DFT results

We ran r²SCAN on a neutral N vacancy in Ti3InN in Pm-3m (N-rich) and found that its energy of formation is 3.99 eV.
When a neutral Ca vacancy in CaAg5In in I-4m2 (28-atom cell, from the pure elements) is calculated with PBEsol, the energy of formation is 2.46 eV.
We ran BLYP on a neutral Al-on-Sc antisite (site 1 of 3) in ScAlN2 in P4mm (48-atom cell, from the pure elements) (remark: doubtful: it includes the strain energy of another functional's geometry) and found that its energy of formation is 0.69 eV.
We ran r²SCAN on a neutral Si vacancy in LaAuSi in P63/mmc (24-atom cell, from the pure elements) and found that its energy of formation is 2.05 eV.
We ran PBEsol on a neutral native ruthenium interstitial in trigonal RuKTeO$_{6}$ in P312, trigonal (vs. pure elements, 27 atoms/cell) (remark: not the ground state) and found that its energy of formation is -0.76 eV.
We ran PBEsol on a neutral niobium-on-titanium antisite (site 2 of 2) in rhombohedral Mo$_{3}$NbTi$_{4}$C$_{4}$ in R3m, rhombohedral (vs. pure elements, 24 atoms/cell) and found that its energy of formation is 0.39 eV.
We ran r²SCAN on a neutral Cr vacancy in Sr2FeCrAsO3 in P4/nmm (Cr-rich) and found that its energy of formation is 4.32 eV.
When a neutral vacant palladium site in orthorhombic PdZrGe in Pnma, orthorhombic (Pd-rich) is calculated with r²SCAN, the energy of formation is 2.14 eV.
We ran r²SCAN on a neutral vacant scandium site in hexagonal Ga$_{3}$MnSc$_{3}$Ge$_{2}$ in P$\bar{6}$2m, hexagonal (Sc-rich) and found that its energy of formation is 2.46 eV.
We ran r²SCAN on a neutral Se vacancy (site 3 of 3) in Zn6SSe5 in Pmm2 (24-atom cell, from the pure elements) and found that its energy of formation is 3.98 eV.
We ran BEEF-vdW on a neutral native nitrogen interstitial in rhombohedral TiHf$_{6}$N$_{7}$ in R$\bar{3}$, rhombohedral (vs. pure elements, 28 atoms/cell) (remark: doubtful: it includes the strain energy of another functional's geometry) and found that its energy of formation is 3.46 eV.
When a neutral hydrogen interstitial defect in monoclinic AlPd$_{6}$Ba$_{2}$B in C2/m, monoclinic (vs. pure elements, 30 atoms/cell) is calculated with MACE-MPA-0 (machine-learned potential), the energy of formation is -0.06 eV.
We ran r²SCAN on a neutral vacant tungsten site in hexagonal Rh$_{3}$W in P6$_{3}$/mmc, hexagonal (W-rich) and found that its energy of formation is 2.44 eV.
When a neutral vacant calcium site in cubic Au$_{7}$Ca in Fm$\bar{3}$m, cubic (Au-rich case, periodic cell with 32 atoms) is calculated with r²SCAN+SOC (remark: doubtful), the energy of formation is 0.24 eV.
We ran PBEsol on a neutral vacant oxygen site in trigonal CsGeO$_{6}$I in P312, trigonal (vs. pure elements, 27 atoms/cell) and found that its energy of formation is 1.42 eV.
We ran LDA on a neutral vacant silver site in a sheet of AgBrCl (vs. pure elements, 36 atoms/cell) (remark: doubtful: it includes the strain energy of another functional's geometry) and found that its energy of formation is 1.71 eV.